Crystal & Space group & Case & Theory & Remark & Result \\
\hline
monoclinic ordered Ga0.25Al0.25In0.5N & No. 7 & - & PET-OMAD-S (machine-learned potential) & - & mixing energy relative to GaAl3N4 and GaIn3N4 in the Pmn21 structure 1.419 meV atom⁻¹ \\
NaCdAsO4 & Pnma & - & r²SCAN & - & formation energy relative to the convex hull 0.0 meV atom⁻¹; cohesive energy per atom 3.99 eV/atom; density 4.75 g cm⁻³ \\
tetragonal AsB2P & No. 122 & - & PET-MAD-S 1.6 (machine-learned potential) & - & formation energy per atom -0.29 eV/atom \\
non-crystalline 70SiO2–30GeO2 (mol%) & - & - & r2SCAN+rVV10 & a learned potential made the glass; the cells have voids; this method failed its lab check; its conductivities tend to be low & Allen-Feldman thermal conductivity at 600 K 0.911 W/m·K \\
rhombohedral Ba2InPPd6 & No. 166 & - & r²SCAN & - & absorption cross section per unit volume of a small sphere in water from 400 to 700 nm 19 μm²/μm³; absorption cross section per unit volume of a small sphere in water from 700 to 1350 nm 6.0 μm²/μm³ \\
orthorhombic ordered Cs0.5Rb1.5FeO2 & No. 38 & - & SevenNet-l3i5 (machine-learned potential) & - & bulk elastic modulus 22 GPa \\
B-Nb2O5 & - & mobile holes (h⁺) & HSE06+SOC & - & peak thermoelectric power factor per relaxation time at 300 K 8.4 ×10¹⁰ W/(m K² s); peak thermoelectric power factor per relaxation time at 600 K 18 ×10¹⁰ W/(m K² s); peak thermoelectric power factor per relaxation time at 900 K 27 ×10¹⁰ W/(m K² s) \\
tetragonal ordered Mg0.25Hg0.25Zn0.5Se & No. 121 & mobile holes (h⁺) & HSE06+SOC & - & thermopower at 300 K for a doping level of 1e+18 cm⁻³ 485 μV K⁻¹; thermopower at 300 K for a doping level of 1e+19 cm⁻³ 298 μV K⁻¹; thermopower at 300 K for a doping level of 1e+20 cm⁻³ 148 μV K⁻¹; thermopower at 300 K for a doping level of 1e+21 cm⁻³ 51 μV K⁻¹ \\
triclinic O24Ti15V & No. 1 & - & a test of r2SCAN+U's magnetic order (no splitting calculated) & not an altermagnet & mean AM spin splitting at the HSE06 level 0.000 eV \\
monoclinic Rb2Se4SrU & No. 10 & - & r2SCAN+rVV10 & - & normalized first moment of the occupied Se 4p projected density of states about the VBM -2.24 eV \\
tetragonal Hf4PtZn & No. 123 & - & GGA-PBEsol & - & bulk elastic modulus 138 GPa \\
tetragonal ordered MgGa0.5Al0.5 & No. 123 & - & r²SCAN & - & wavelength of the reflectance dip 690 nm; reflectance at the dip 67 % \\
tetragonal InMg8 & No. 139 & - & r²SCAN & - & resistivity–mean free path product along the worst axis 12.5 ×10⁻¹⁶ Ω m² \\
trigonal ordered HgSe0.8Te0.2 & No. 156 & uniaxial strain ∥ [0001]: -1.5% & GGA-PBEsol & - & strain energy E_s 1.265 meV atom⁻¹; axial stress under uniaxial loading (tensile positive) -0.877 GPa \\
triclinic F5SVZn (010) surface & No. 2 & top layer half a plane of V, then 3 F & r²SCAN & - & mean of the two principal surface stresses (tension positive) -0.3 N/m \\
orthorhombic SbSc5 & No. 65 & - & r²SCAN & - & PDOS(E_F) of scandium 3d orbitals per eV per atom of Sc 0.98; PDOS(E_F) of antimony 5s orbitals per eV per atom of Sb 0.006; PDOS(E_F) of antimony 5p orbitals per eV per atom of Sb 0.10 \\
tetragonal CaGa2Pd2 & No. 129 & - & r²SCAN & - & reflectance at 450 nm 59 %; reflectance at 550 nm 73 %; reflectance at 633 nm 76 %; reflectance at 650 nm 75 % \\
cubic FeTi & No. 221 & - & r2SCAN, quasi-harmonic to first order & - & direction-averaged linear expansion coefficient α_L(300 K) computed with the r2SCAN functional 6.6 10⁻⁶/K; average linear thermal expansion coefficient from 300 to 1000 K calculated with r2SCAN 7.1 10⁻⁶/K; Grüneisen γ (300 K, r²SCAN) 1.38; r2SCAN thermal pressure coefficient at 300 K 3.99 MPa/K \\
monoclinic Cs3Se4U & No. 13 & - & r2SCAN+rVV10 & - & shortest U–Se bond length 2.70 Å; shortest Cs–Se bond length 3.41 Å \\
orthorhombic BiNZr3 & No. 63 & - & r²SCAN & - & bulk elastic modulus 131 GPa \\
rhombohedral CdCl8Cs3Na3 & No. 166 & - & HSE & - & calculated band-gap energy 5.36 eV \\
trigonal Cd4Se5TeZn2 & No. 156 & pressurized to 0.5 GPa & SevenNet-0 (machine-learned potential) & - & softest optical mode frequency at q = 0 (negative if unstable) 20.94 cm-1 \\
orthorhombic Mo3O12Sc2 & - & mobile holes (h⁺) & r2SCAN+SOC & The holes are so heavy that they may hop rather than move in bands, which the calculation assumes & peak thermoelectric power factor per relaxation time at 300 K 5.6 ×10¹⁰ W/(m K² s) \\
tetragonal FeTa3 & No. 123 & - & LDA & - & net magnetic moment μ 0.08 μB/atom \\